r2SCAN+U run on KNiCl3 (P63/mmc) finished: mean electron mass = 9.10 m_e
r2SCAN run on K2CeCdO4 (P2/m) finished: calculated band gap = 2.2 eV
r2SCAN run on tetragonal As2LaO2YZn2 (No. 99), T/K = 600 finished: lattice thermal conductivity within one 100 nm grain (a) = 2.7 W/(m K), lattice thermal conductivity within one 100 nm grain (b) = 2.7 W/(m K), lattice thermal conductivity within one 100 nm grain (c) = 0.77 W/(m K)
r2SCAN run on H4NCl (P-43m) finished: bulk modulus = 27 GPa; vs experimental value: H4NCl (solid, Pm-3m): bulk modulus = 17 GPa (single crystal, 250 K, single-crystal elastic constants)
r2SCAN run on monoclinic Cu2PdSr2 (No. 12) finished: absorption of a small sphere in water (400 to 700 nm) = 27 μm²/μm³, absorption of a small sphere in water (700 to 1350 nm) = 8.5 μm²/μm³
r2SCAN run on HgSiSF6 (P-1) (remark: with spin-orbit coupling) finished: energy above competing phases = 93 meV/atom
r2SCAN run on SrGa2B2O7 (Cmcm) finished: mean on site force constant (Sr) = 97 N/m, mean on site force constant (Ga) = 371 N/m, mean on site force constant (B) = 650 N/m, mean on site force constant (O) = 344 N/m
r2SCAN+U run on orthorhombic FO3V2 (No. 38) finished: energy above hull = 2 meV/atom, density = 4.41 g/cm³; vs experimental value: FO3V2 (rutile, P42/mnm): density = 4.57 g/cm³ (X-ray density, X-ray cell)
r2SCAN, harmonic run on monoclinic P5V3 (No. 8) finished: lowest optical phonon at Γ (negative if imaginary) by r2SCAN = 172 cm⁻¹, highest phonon at Γ without the LO shift by r2SCAN = 438 cm⁻¹, lowest phonon among the waves that double the cell (negative if imaginary) by r2SCAN = 99 cm⁻¹, most imaginary phonon (negative, or 0 if there is none) by r2SCAN = 0 cm⁻¹, top of the phonon spectrum by r2SCAN = 469 cm⁻¹, mean phonon frequency by r2SCAN = 307 cm⁻¹
r2SCAN run on tetragonal Ga2NV4 (No. 141) finished: spin polarisation of the current, negative for the minority spin = -4 %, lowest plasma frequency of any direction = 1.49 eV, highest plasma frequency of any direction = 2.20 eV, resistivity times mean free path = 28.3 10⁻¹⁶ Ω m², resistivity times mean free path, along the best axis = 23.4 10⁻¹⁶ Ω m², resistivity times mean free path, along the worst axis = 49.1 10⁻¹⁶ Ω m²
r2SCAN run on Tb3ONSe2 (C2/m) finished: mean on site force constant (Tb) = 191 N/m, mean on site force constant (O) = 162 N/m, mean on site force constant (N) = 203 N/m, mean on site force constant (Se) = 103 N/m
r2SCAN run on La2AsTe (P4/mmm) finished: calculated band gap = 0.0 eV
HSE06+SOC run on cubic Ag3S4Ta (No. 215), p-type carriers finished: Seebeck coefficient at 900 K (doping 1e+18 per cm³) = 738 μV/K, Seebeck coefficient at 900 K (doping 1e+19 per cm³) = 540 μV/K, Seebeck coefficient at 900 K (doping 1e+20 per cm³) = 344 μV/K, Seebeck coefficient at 900 K (doping 1e+21 per cm³) = 156 μV/K
PBEsol run on monoclinic AlBGaInSb4 (No. 6) finished: lowest optical phonon at the zone centre (negative if imaginary) = 29.17 cm⁻¹
DD-RSH-CAM run on CuAu-ordered GaInP2, phosphorus vacancy (VP) finished: transition level above valence band (+1/0) = 1.26 eV, transition level below conduction band (+1/0) = 0.57 eV
r2SCAN+rVV10 run on Sr5Al2As6 (Pbam) finished: shear modulus = 35.3 GPa, Young's modulus = 85.7 GPa, Poisson ratio = 0.21, density = 4.47 g/cm³, hydrostatic bulk modulus = 49.9 GPa, universal anisotropy index = 0.09
PET-OMAD-S (machine-learned potential) run on orthorhombic O7TaY3 (No. 63), applied [001]–[100] shear of +2.25% finished: energy relative to the unstrained cell = 1.934 meV/atom, shear stress = 2.125 GPa
r2SCAN+rVV10 run on tetragonal Au3Ba2Bi4Ca (No. 115) finished: wavelength (dip in reflectance) = 560 nm, reflectance (dip in reflectance) = 43 %
r2SCAN run on Mg2Ir5SiB2 (P4/mbm) finished: states at the Fermi level per eV per atom of its element (Ir 5d) = 0.13, states at the Fermi level per eV per atom of its element (Si 3p) = 0.060, states at the Fermi level per eV per atom of its element (B 2p) = 0.060
PBEsol run on tetragonal Al5Ni4Pt (No. 83), -1% (001) biaxial strain finished: volume = 12 Å³/atom
LDA run on tetragonal PbTe2 (No. 140) finished: energy of formation = -0.2 eV/atom
HSE06 run on orthorhombic CsNaS3Zr (No. 63) finished: calculated least direct gap = 2.80 eV, calculated band gap with spin-orbit coupling = 2.72 eV
HSE06 run on monoclinic IrMn3RhS8 (No. 8), 4 GPa finished: largest spin moment on one atom = 4.482 μB
PBEsol run on tetragonal CNi6Zn2 (No. 123) finished: lattice constant a = 3.701 Å, lattice constant c = 6.924 Å, density = 8.665 g/cm³, mean distance to the nearest neighbour = 2.122 Å, mean distance from Ni to its nearest neighbour = 2.050 Å
r2SCAN run on orthorhombic AlCaCu (No. 62) finished: unscreened plasma energy of free electrons = 3.63 eV, least unscreened plasma energy over polarisations = 3.33 eV, lowest plasmon = 12.62 eV, plasmonic quality −ε1/ε2 at 633 nm = 0.40, sunlight absorbed by an opaque piece = 36 %, daylight through a 10 nm film = 22 %
r2SCAN shifted to the HSE06 gap run on monoclinic AgF7Na3 (No. 8) finished: refractive index at long wavelengths = 1.99, electronic permittivity = 3.97, refractive index at 589 nm = 2.08, birefringence at long wavelengths = 0.463, birefringence at 589 nm = 0.381, onset of direct absorption at 1 per μm = 1.22 eV
r2SCAN+rVV10 run on monoclinic Br6Cs3KTl2 (No. 12) finished: electron mass (at 5° from a) = 0.54 m_e, electron mass (along b) = 0.55 m_e, electron mass (at 5° from the normal to the ab plane) = 0.91 m_e
r2SCAN run on tetragonal Ba2Ga3SiZn4 (No. 115) finished: colour CIELAB (L*) = 77, colour CIELAB (a*) = 2, colour CIELAB (b*) = -1, colour CIELAB (C*) = 2
r2SCAN run on tetragonal Fe5NbTi4 (No. 123) finished: energy of formation = -0.2 eV/atom
r2SCAN+rVV10 run on Rb3K2NaBr6 (C2/m) finished: mean Bader charge (Rb) = 0.83 e, mean Bader charge (K) = 0.84 e, mean Bader charge (Na) = 0.89 e, mean Bader charge (Br) = -0.84 e
Meep, on r2SCAN with the gap of HSE06 run on ScMgRhSn (F-43m) finished: wire-grid extinction ratio at 365 nm = 62.3 dB, wire-grid transmittance at 365 nm = 57 %
r2SCAN run on orthorhombic NiPt3V2 (No. 65) finished: states at the Fermi level per eV per atom of its element (V 3d) = 1.40, states at the Fermi level per eV per atom of its element (Ni 3d) = 0.91, states at the Fermi level per eV per atom of its element (Pt 5d) = 0.43